Calculated properties

Cl4InKSn (I4mm, No. 107) by r²SCAN+rVV10 => cell volume V 468.2 Å³, number of formula units Z 2
AgNb (Pmma, No. 51) by DFT-PBE => cell volume V (Z = 2) 71.22 Å³